Compound	Symmetry	Method	Largest linear electro-optic coefficient [pm/V]	Largest product of the cubed refractive index and the Pockels coefficient [pm/V]	Largest n³r divided by the dielectric constant along the field [pm/V]
Sr2CuO2Cl	R-3m	r2SCAN	0.00	0.00	0.00
B₆ClK₃O₁₀	R3m	r2SCAN	1.07	4.11	0.74
Au₂BaGeS₂Se₂	C2	r²SCAN and r²SCAN+rVV10	7.07	116	8.64
Mg₃MoO₆	R3	r2SCAN	6.38	54.7	2.87
Lu₃O₂₄Y₁₃	P1	r2SCAN	0.10	0.71	0.06
BaCa(CO3)2	P321	r2SCAN	0.54	2.56	0.33